DFT results

* scandium tantalate (ScTaO4) in C2/c: SevenNet-0 (machine-learned potential) unit cell volume (Z = 4) 274.4 Å³
* AuBaGaSr in R3m: r2SCAN+rVV10 cell volume (hexagonal axes, 12 atoms) 449.9 Å³
* h-ZrRuP in P-62m: rev-vdW-DF2 volume of the conventional unit cell 138.5 Å³, number of atoms in the cell 9
* B4GdNb in P6/mmm: DFT (r2SCAN) volume of the conventional unit cell 63.30 Å³, number of formula units Z 1
* Ba2GeOs2Sc4Sn in P4/nmm: DFT (r2SCAN) cell volume V 500.8 Å³, number of formula units Z 2
* Ti3AlC in Pm-3m: rSCAN unit cell volume 72.25 Å³, number of formula units Z 1
* CuHg2AlS4 in I-4: DFT (r2SCAN) volume of the conventional unit cell 349.0 Å³, number of formula units Z 2
* AlAs3In3P in R3m: HISS unit cell volume (hexagonal axes) 620.0 Å³, number of atoms in the cell 24
* silicon carbide (SiC) in R-3m: PBE+D3 unit-cell volume (hexagonal axes, Z = 6) 131.5 Å³, volume per atom 10.96 Å³
* La2ScRh4Sn3 in P-4m2: DFT (r2SCAN) unit-cell volume 217.5 Å³, number of formula units Z 1, volume per atom 21.75 Å³
* Y3Ni8Ag in R3m: DFT (r2SCAN) unit cell volume (hexagonal axes, 36 atoms) 521.3 Å³
* BiInLi2Se4 in I-4m2: r2SCAN+rVV10 volume of the unit cell 364.6 Å³, number of formula units Z 2
* C2H6N4Se2 in P21/c: r2SCAN+D3(BJ)-ATM conventional cell volume 318.9 Å³, number of formula units Z 2, volume per atom 11.39 Å³
* Be3STe3Zn in R3m: PET-MAD-S 1.6 (machine-learned potential) volume of the unit cell (hexagonal axes) 522.3 Å³, number of formula units Z 3
* NSn2Th3 in P4/mbm: DFT (r2SCAN) unit cell volume 309.4 Å³, number of formula units Z 2
* CuO2Sn in P4mm: DFT (LDA) volume of the conventional unit cell (4 atoms) 57.20 Å³, volume per atom 14.30 Å³